Ho2Co2Al (space group Immm, orthorhombic)
functional: r2SCAN
Fermi-level DOS projected onto Ho 5d orbitals (per eV per Ho atom): 0.56
Fermi-level DOS projected onto Co 3d orbitals (per eV per Co atom): 0.74
Fermi-level DOS projected onto Al 3p orbitals (per eV per Al atom): 0.57

Zr2Pd4Pt (space group C2/m, monoclinic)
functional: r2SCAN
Fermi-level DOS projected onto Zr 4d orbitals (per eV per Zr atom): 0.56
Fermi-level DOS projected onto Pd 4d orbitals (per eV per Pd atom): 0.11
Fermi-level DOS projected onto Pt 5d orbitals (per eV per Pt atom): 0.18

Sn4PTe2Se (space group P2/m, monoclinic)
functional: r2SCAN+rVV10
Fermi-level DOS projected onto Sn 5s orbitals (per eV per Sn atom): 0.15
Fermi-level DOS projected onto Sn 5p orbitals (per eV per Sn atom): 0.15
Fermi-level DOS projected onto P 3p orbitals (per eV per P atom): 0.41
Fermi-level DOS projected onto Te 5s orbitals (per eV per Te atom): 0.014
Fermi-level DOS projected onto Te 5p orbitals (per eV per Te atom): 0.29
Fermi-level DOS projected onto Se 4p orbitals (per eV per Se atom): 0.19

ScCrC2 (space group P6_3/mmc, hexagonal)
functional: r2SCAN
Fermi-level DOS projected onto Sc 3d orbitals (per eV per Sc atom): 0.37
Fermi-level DOS projected onto Cr 3d orbitals (per eV per Cr atom): 0.86
Fermi-level DOS projected onto C 2p orbitals (per eV per C atom): 0.093

Ta3Nb2W (space group P21/m)
functional: r2SCAN
Fermi-level DOS projected onto Ta 5d orbitals (per eV per Ta atom): 1.01
Fermi-level DOS projected onto Nb 4d orbitals (per eV per Nb atom): 0.98
Fermi-level DOS projected onto W 5d orbitals (per eV per W atom): 0.73

Ba5Sr2Mg (space group Pmc2_1, orthorhombic)
functional: r2SCAN
Fermi-level DOS projected onto Ba 5d orbitals (per eV per Ba atom): 0.90
Fermi-level DOS projected onto Sr 4d orbitals (per eV per Sr atom): 0.69

Ba4AuZn (space group P4/mmm, tetragonal)
functional: r2SCAN+rVV10
Fermi-level DOS projected onto Ba 5d orbitals (per eV per Ba atom): 1.00
Fermi-level DOS projected onto Au 5d orbitals (per eV per Au atom): 0.068
Fermi-level DOS projected onto Zn 3d orbitals (per eV per Zn atom): 0.008

In2Sn3Bi2 (space group Pnnm)
functional: r2SCAN+rVV10
Fermi-level DOS projected onto In 5s orbitals (per eV per In atom): 0.11
Fermi-level DOS projected onto In 5p orbitals (per eV per In atom): 0.23
Fermi-level DOS projected onto Sn 5s orbitals (per eV per Sn atom): 0.066
Fermi-level DOS projected onto Sn 5p orbitals (per eV per Sn atom): 0.34
Fermi-level DOS projected onto Bi 6s orbitals (per eV per Bi atom): 0.023
Fermi-level DOS projected onto Bi 6p orbitals (per eV per Bi atom): 0.53

Sc4RhPdCu2 (space group R-3m, rhombohedral)
functional: r2SCAN
Fermi-level DOS projected onto Sc 3d orbitals (per eV per Sc atom): 0.65
Fermi-level DOS projected onto Rh 4d orbitals (per eV per Rh atom): 0.21
Fermi-level DOS projected onto Pd 4d orbitals (per eV per Pd atom): 0.15
Fermi-level DOS projected onto Cu 3d orbitals (per eV per Cu atom): 0.11

NbMnB3 (space group Cmcm, orthorhombic)
functional: r2SCAN
Fermi-level DOS projected onto Nb 4d orbitals (per eV per Nb atom): 0.47
Fermi-level DOS projected onto Mn 3d orbitals (per eV per Mn atom): 0.63
Fermi-level DOS projected onto B 2p orbitals (per eV per B atom): 0.067

Ta2Nb3Mo3 (space group Immm, orthorhombic)
functional: r2SCAN
Fermi-level DOS projected onto Ta 5d orbitals (per eV per Ta atom): 0.83
Fermi-level DOS projected onto Nb 4d orbitals (per eV per Nb atom): 0.51
Fermi-level DOS projected onto Mo 4d orbitals (per eV per Mo atom): 0.60

Sc6C2SeS3 (space group C2/m, monoclinic)
functional: r2SCAN
Fermi-level DOS projected onto Sc 3d orbitals (per eV per Sc atom): 0.57
Fermi-level DOS projected onto C 2p orbitals (per eV per C atom): 0.049
Fermi-level DOS projected onto Se 4p orbitals (per eV per Se atom): 0.067
Fermi-level DOS projected onto S 3p orbitals (per eV per S atom): 0.045

Mg6CrS8 (space group Fm-3m, cubic)
functional: r2SCAN
Fermi-level DOS projected onto Cr 3d orbitals (per eV per Cr atom): 2.67
Fermi-level DOS projected onto S 3p orbitals (per eV per S atom): 0.91

Y3ScP4 (space group P2/c, monoclinic)
functional: r2SCAN
Fermi-level DOS projected onto Y 4d orbitals (per eV per Y atom): 0.083
Fermi-level DOS projected onto Sc 3d orbitals (per eV per Sc atom): 0.078
Fermi-level DOS projected onto P 3p orbitals (per eV per P atom): 0.073

Ti2Co3Pt3 (space group Pmmm, orthorhombic)
functional: r2SCAN
Fermi-level DOS projected onto Ti 3d orbitals (per eV per Ti atom): 0.18
Fermi-level DOS projected onto Co 3d orbitals (per eV per Co atom): 0.49
Fermi-level DOS projected onto Pt 5d orbitals (per eV per Pt atom): 0.087

Ca3YAg4 (space group P4/mmm, tetragonal)
functional: r2SCAN
Fermi-level DOS projected onto Ca 3d orbitals (per eV per Ca atom): 0.84
Fermi-level DOS projected onto Y 4d orbitals (per eV per Y atom): 1.07
Fermi-level DOS projected onto Ag 4d orbitals (per eV per Ag atom): 0.046